Task: estimate the r²SCAN result for Li₅IrO₆ (C2/m).
Answer: plasma frequency 1.37 eV, rms Fermi velocity 1.43 ×10⁵ m/s, resistivity times mean free path 39.3 ×10⁻¹⁶ Ω m², lowest plasma frequency 1.07 eV, highest plasma frequency 1.73 eV and resistivity times mean free path along best axis 27.2 ×10⁻¹⁶ Ω m²

Task: estimate the r²SCAN result for NbW₇ (P4/mmm).
Answer: plasma frequency 6.10 eV, rms Fermi velocity 8.64 ×10⁵ m/s, resistivity times mean free path 13.1 ×10⁻¹⁶ Ω m², lowest plasma frequency 6.09 eV, highest plasma frequency 6.12 eV and resistivity times mean free path along best axis 12.3 ×10⁻¹⁶ Ω m²

Task: estimate the r²SCAN+rVV10 result for ZrVTe4 (P2/m).
Answer: plasma frequency 2.54 eV, rms Fermi velocity 4.47 ×10⁵ m/s, resistivity times mean free path 37.7 ×10⁻¹⁶ Ω m², lowest plasma frequency 2.07 eV, highest plasma frequency 2.80 eV and resistivity times mean free path along best axis 32.7 ×10⁻¹⁶ Ω m²

Task: estimate the r²SCAN result for Sr₂PtAuP₂ (P-6m2).
Answer: plasma frequency 3.90 eV, rms Fermi velocity 8.44 ×10⁵ m/s, resistivity times mean free path 28.6 ×10⁻¹⁶ Ω m², lowest plasma frequency 0.24 eV, highest plasma frequency 4.77 eV and resistivity times mean free path along best axis 19.1 ×10⁻¹⁶ Ω m²

Task: estimate the r²SCAN result for LaY2Cu2Ga2 (R-3m).
Answer: plasma frequency 2.20 eV, rms Fermi velocity 3.28 ×10⁵ m/s, resistivity times mean free path 35.1 ×10⁻¹⁶ Ω m², lowest plasma frequency 2.10 eV, highest plasma frequency 2.25 eV and resistivity times mean free path along best axis 32.9 ×10⁻¹⁶ Ω m²

Task: estimate the r²SCAN result for Co₂ZrGa (P6₃/mmc).
Answer: plasma frequency 2.63 eV, rms Fermi velocity 2.59 ×10⁵ m/s, resistivity times mean free path 19.9 ×10⁻¹⁶ Ω m², lowest plasma frequency 2.04 eV, highest plasma frequency 2.88 eV and resistivity times mean free path along best axis 17.1 ×10⁻¹⁶ Ω m²

Q: What does r²SCAN give for HfZrSbAs (P6₃mc)?
A: The plasma frequency is 2.52 eV, the rms Fermi velocity is 4.53 ×10⁵ m/s, the resistivity times mean free path is 38.3 ×10⁻¹⁶ Ω m², the lowest plasma frequency is 2.22 eV, the highest plasma frequency is 2.66 eV and the resistivity times mean free path along best axis is 34.7 ×10⁻¹⁶ Ω m².

Task: estimate the r²SCAN result for SrPdIn₂Ge (I4mm).
Answer: plasma frequency 5.08 eV, rms Fermi velocity 8.27 ×10⁵ m/s, resistivity times mean free path 16.0 ×10⁻¹⁶ Ω m², lowest plasma frequency 4.92 eV, highest plasma frequency 5.16 eV and resistivity times mean free path along best axis 15.9 ×10⁻¹⁶ Ω m²

Task: estimate the r²SCAN result for LiZrPt (Cmcm).
Answer: plasma frequency 3.62 eV, rms Fermi velocity 3.94 ×10⁵ m/s, resistivity times mean free path 16.5 ×10⁻¹⁶ Ω m², lowest plasma frequency 3.21 eV, highest plasma frequency 3.87 eV and resistivity times mean free path along best axis 14.0 ×10⁻¹⁶ Ω m²

Q: What does r²SCAN give for Ag9In2Bi (P4/mmm)?
A: The plasma frequency is 6.47 eV, the rms Fermi velocity is 10.5 ×10⁵ m/s, the resistivity times mean free path is 12.9 ×10⁻¹⁶ Ω m², the lowest plasma frequency is 5.67 eV, the highest plasma frequency is 6.83 eV and the resistivity times mean free path along best axis is 11.7 ×10⁻¹⁶ Ω m².

Task: estimate the r²SCAN+rVV10 result for Y6VBi2 (P-62m).
Answer: plasma frequency 1.64 eV, rms Fermi velocity 2.33 ×10⁵ m/s, resistivity times mean free path 45.9 ×10⁻¹⁶ Ω m², lowest plasma frequency 1.16 eV, highest plasma frequency 2.32 eV and resistivity times mean free path along best axis 24.5 ×10⁻¹⁶ Ω m²

Task: estimate the r²SCAN result for Zr₂V₄Zn₃C₃ (C2/c).
Answer: plasma frequency 1.89 eV, rms Fermi velocity 2.02 ×10⁵ m/s, resistivity times mean free path 30.0 ×10⁻¹⁶ Ω m², lowest plasma frequency 1.72 eV, highest plasma frequency 2.14 eV and resistivity times mean free path along best axis 24.1 ×10⁻¹⁶ Ω m²